crystal & space group & system & functional & calculated band gap [eV] & observed \\
\hline
Tl3NbSe3S & R3m & - & HSE06 hybrid DFT & 2.50 & - \\
triclinic Li₁₂La₃As₇ & No. 1 & - & HSE06 hybrid DFT & 1.10 & - \\
rutile MgF2 & P42/mnm & +1% biaxial strain in the (110) plane & DD-r²SCANH & 13.53 & unstrained MgF2 (P42/mnm): optical gap = 11.8 eV (single crystal, approximate one-photon absorption edge) \\
monoclinic CoNiAuAgSn₄ & No. 8 & - & HISS & 0.00 & - \\